| formula | space group | case | theory | remark | result |
|---|---|---|---|---|---|
| Pd6Ni2B | Pmmm, orthorhombic | double counting: fixed, bands: pbesol, kelvin: 600 | PBEsol+DMFT at 600 K with a fixed double counting, paramagnetic | - | gap in the paramagnetic DMFT spectral function 0.0 eV; largest long-lived local moment along one axis in paramagnetic DMFT 0.72 μ_B; largest equal-time local moment ⟨m_z²⟩^(1/2) from dynamical mean-field theory (DMFT) 1.08 μ_B |
| SrTi2SnO6 | Amm2 | - | r²SCAN, at 0 K, by one route | - | spontaneous polarization 131.1 μC/cm² |
| BaC2S2O6F6 | C2/c, monoclinic | mobile holes (h⁺) | r²SCAN+SOC | The holes are so heavy that they may hop rather than move in bands, which the calculation assumes | peak thermoelectric power factor per relaxation time at 300 K 8.8 ×10¹⁰ W/(m K² s); peak thermoelectric power factor per relaxation time at 600 K 11 ×10¹⁰ W/(m K² s); peak thermoelectric power factor per relaxation time at 900 K 10 ×10¹⁰ W/(m K² s) |
| Al3O | P6_322, hexagonal | same cell size and shape as Sc3O | MS0 | - | near-Fermi-level density of states (DOS, window half-width ≈ 0.2 eV) 0.330 states/eV per atom |
| Rh3ZnO6 | Cmmm, orthorhombic | - | DFT (r2SCAN) | - | width of the energy range where the principal components of Re ε differ in sign 0.00 eV; mean imaginary part of the interband dielectric function from 800 to 2500 nm 16 |
| GaFeTeO6 | P-31c, trigonal | - | r²SCAN+U | - | number of 3d electrons per iron atom in filled states 5.6; normalized first moment of the occupied Fe 3d projected density of states about the VBM -5.94 eV; number of 4s electrons per gallium atom in filled states 0.5; normalized first moment of the occupied Ga 4s projected density of states about the VBM -5.86 eV; number of 4p electrons per gallium atom in filled states 0.7; normalized first moment of the occupied Ga 4p projected density of states about the VBM -3.85 eV |
| TiMgN2 | R-3m, rhombohedral | +1% (0001) biaxial strain | DFT (r2SCAN) | - | atomic volume 9.9 Å^3/atom |
| CeYC2Br2 | Cm | - | r²SCAN+rVV10 | - | number of 5d electrons per cerium atom in filled states 2.0; number of 4f electrons per cerium atom in filled states 1.1; Ce 4f-band center vs. E_F (occupied states) -0.56 eV; number of 4d electrons per yttrium atom in filled states 1.8; number of 2p electrons per carbon atom in filled states 3.0; number of 4p electrons per bromine atom in filled states 5.3 |
| C9H6FNO3S | P-1 | - | r²SCAN+rVV10 | - | shortest C–H bond length 1.08 angstrom; shortest C–N bond length 1.32 angstrom; shortest C–O bond length 1.34 angstrom; d_NN(C–C) 1.35 angstrom; shortest O–S bond length 1.42 angstrom; shortest S–F bond length 1.57 angstrom |
| Y5Ir | C2/m | - | DFT (r2SCAN) | - | C11 90.3 GPa; C12 31.5 GPa; C13 19.4 GPa; C22 115 GPa; C23 34.4 GPa; C33 74.4 GPa |
| AlInCu2Se3S | P1, triclinic | - | HSE06+SOC | - | undoped electrical conductivity over relaxation time along the best-conducting direction at 900 K 0.00043 ×10¹⁸ per Ω m s; σ_2/τ (undoped, 900 K) 0.00041 ×10¹⁸ per Ω m s; undoped σ/τ along the least conducting axis at 900 K 0.00037 ×10¹⁸ per Ω m s |
| Sc4SbTe3 | Cmmm, orthorhombic | - | r²SCAN+rVV10 | - | DOS at the Fermi level 0.61 per eV per atom |
| AlAuS2 | P4_2/m, tetragonal | - | PET-OMat-S (machine-learned potential) | without LO-TO splitting | maximum zone-center phonon frequency (no LO-TO splitting) 490 1/cm |
| B33 PtHf | Cmcm, orthorhombic | - | DFT (r2SCAN) | - | G-modulus 63 GPa; elastic modulus 169 GPa |
| NiCoPtIr3 | Pm, monoclinic | 1/1 superlattice | hybrid DFT (HSE06) | doubtful: the cells may be in different spin or electronic states, so their differences needn't come from the stated change | magnetization M 0.57 μB/atom |
| C14H12Ag2N2O4 | C2/c, monoclinic | - | r²SCAN+rVV10 | - | shortest C–H bond length 1.08 angstrom; shortest C–O bond length 1.26 angstrom; shortest C–N bond length 1.33 angstrom; d_NN(C–C) 1.38 angstrom; shortest Ag–O bond length 2.21 angstrom |
| TcEuSrH6 | F-43m, cubic | - | r²SCAN shifted to the HSE06 gap | - | η_max of an ideal 0.5 μm thick solar cell (direct transitions only) 24.1 % |
| Pd7La3Si4 | C2/m, monoclinic | - | DFT (r2SCAN) | - | number of 3p electrons per silicon atom in filled states 2.9; Si 3p-band center vs. E_F (occupied states) -3.15 eV |
| Zr3PbO8 | I-42m, tetragonal | conduction electrons | r²SCAN+SOC | - | Seebeck coefficient at 300 K and a carrier concentration of 1e+18 cm⁻³ -486 μV K⁻¹; Seebeck coefficient at 300 K and a carrier concentration of 1e+19 cm⁻³ -291 μV K⁻¹; Seebeck coefficient at 300 K and a carrier concentration of 1e+20 cm⁻³ -121 μV K⁻¹; Seebeck coefficient at 300 K and a carrier concentration of 1e+21 cm⁻³ -36 μV K⁻¹ |
| NiTe4O12 | P1, triclinic | - | r²SCAN+U | - | Bader partial charge averaged over Ni sites 1.35 e; Bader partial charge averaged over Te sites 3.22 e; Bader partial charge averaged over O sites -1.19 e |
| AuBa6I3Br2 | C2/m, monoclinic | - | r²SCAN+rVV10 | - | Bader partial charge averaged over Ba sites 1.20 e; Bader partial charge averaged over Au sites -2.18 e; Bader partial charge averaged over I sites -1.01 e; Bader partial charge averaged over Br sites -1.00 e |
| F-43m CdS(110) on I-42d CuGaTe2(110) | - | - | r²SCAN+rVV10 | - | ideal work of adhesion 1.04 J/m^2; smallest atom-to-atom distance between the two slabs 2.26 angstrom; interface dipole Δ 0.11 eV |
| C21H34O4SSi | P1, triclinic | - | r²SCAN+rVV10 | - | enthalpy of formation -0.24 eV atom⁻¹ |
| alpha-AgI3O8 | - | F-for-O substitution, 4c position, (x, y, z) = (0.08, 0.25, 0.41), μ_i fixed by equilibrium with the crystal's decomposition products | r²SCAN with HSE06 band edges | - | energy of defect formation with the Fermi level at the gap centre 0.95 eV |
| CdGe3Br8 | R-3m, rhombohedral | - | r²SCAN+rVV10 | - | Bader partial charge averaged over Cd sites 1.08 e; Bader partial charge averaged over Ge sites 1.00 e; Bader partial charge averaged over Br sites -0.51 e |
| Ti6O | P-31m, trigonal | (0001)-oriented surface, top layer O, then 3 Ti and, on the other side, top layer 3 Ti, then 3 Ti | DFT (r2SCAN) | - | mean specific surface energy 2.10 J/m^2; average tensile surface stress (τ_11 + τ_22)/2 0.5 N/m |
| Ti6O11 | P-1, triclinic | - | hybrid DFT (HSE06) | - | computed lowest direct bandgap 0.95 eV |
| HgCdSe2 | Cm, monoclinic | - | B3PW91 | - | computed E_g (direct) 0.907 eV |
| Pd2PrAs2 | I4/mmm, tetragonal | - | DFT (r2SCAN) | - | phonon energy at which the cumulative resistivity at 77 K reaches 50% of its total 6.7 meV |
| MgAg2GeS4 | I-4, tetragonal | - | DFT (r2SCAN) | - | energy separation ΔE to the next valence band 0.15 eV |
| Pm-3m Sr3SnO(110) on Pm-3m LaAlO3(110) | - | - | r²SCAN+rVV10 with HSE06 band edges | this method failed a lab check: a barrier's change between two metals on one substrate | Schottky barrier Φ_n 0.51 eV; Schottky barrier Φ_p 4.36 eV |
| Sn6Fe4Ca | Fmm2, orthorhombic | - | DFT (r2SCAN) | - | atomic volume 20.4 Å^3/atom |